## O<sub>4</sub>ScTa (space group I-4m2, #119)
r²SCAN results
formation energy from the elements: -3.5 eV atom⁻¹

## CoMg<sub>6</sub>NiO<sub>8</sub> (space group P4/mmm, #123)
r²SCAN+U results
formation energy from the elements: -2.6 eV atom⁻¹

## NPtTi<sub>2</sub> (space group Cmcm, #63)
r²SCAN results
formation energy from the elements: -1.5 eV atom⁻¹

## GaPd<sub>2</sub>Zr (space group Fm-3m, #225)
MS-B86bl results
formation energy from the elements: -0.8 eV atom⁻¹

## Sr8AuN4 (space group R-3m)
r²SCAN+rVV10 results
formation energy from the elements: -0.7 eV atom⁻¹

## GaHfN (space group P3m1, #156)
r²SCAN results
formation energy from the elements: -0.9 eV atom⁻¹

## PbS2 (space group Pbcn)
MACE-MPA-0 (machine-learned potential) results
remark: doubtful
formation energy from the elements: -0.3 eV atom⁻¹

## LiIrIn2 (space group Fm-3m)
r²SCAN results
formation energy from the elements: -0.4 eV atom⁻¹

## Be<sub>2</sub>Co (space group P-62m, #189)
r²SCAN results
formation energy from the elements: -0.2 eV atom⁻¹

## franklinite (Fe<sub>2</sub>O<sub>4</sub>Zn)
PBE+D3 results
formation energy from the elements: -1.3 eV atom⁻¹
measured: formation enthalpy -281.7 kcal/mol (298 K)

## AlBiNaZr<sub>6</sub> (space group P4/nmm, #129)
r²SCAN results
formation energy from the elements: -0.2 eV atom⁻¹

## GaNi<sub>2</sub>O<sub>6</sub>Sb (space group R3, #146)
LDA results
formation energy from the elements: -1.4 eV atom⁻¹

## KLaTa2O7 (space group Amm2)
r²SCAN results
formation energy from the elements: -3.2 eV atom⁻¹

## Fr<sub>5</sub>IrO<sub>6</sub> (space group C2/m, #12)
r²SCAN results
formation energy from the elements: -1.2 eV atom⁻¹

## Ga<sub>4</sub>NaNdSe<sub>8</sub> (space group Fddd, #70)
r²SCAN+rVV10 results
formation energy from the elements: -1.1 eV atom⁻¹

## Ba<sub>2</sub>S<sub>4</sub>Si (space group Ama2, #40)
MACE-MPA-0 (machine-learned potential) results
formation energy from the elements: -1.6 eV atom⁻¹